{"compound": "Hf4NiB", "space_group": "P-6", "method": "r2SCAN meta-GGA", "total magnetic moment [μB per formula unit]": 0.00}
{"compound": "Rh3IrW2O12", "space_group": "Cmm2", "method": "r2SCANh", "total magnetic moment [μB per formula unit]": 0.00}
{"compound": "Fe2CoAlC", "space_group": "No. 123", "method": "DFT (PBEsol)", "remark": "other calculations of this phase find no net moment", "total magnetic moment [μB per formula unit]": 1.83}
{"compound": "Co8Ni", "space_group": "No. 139", "method": "r2SCAN meta-GGA", "total magnetic moment [μB per formula unit]": 15.61}